DFT results

compound & space group & system & theory & mean U by linear response [eV] & mean V to the ligands by linear response [eV] & d share of the valence-band top by PBEsol+U+V [%] \\
\hline
Cu5FeIn6O13 & P-6m2 & element: Fe & PBEsol+U+V & 6.31 & 1.24 & 73 \\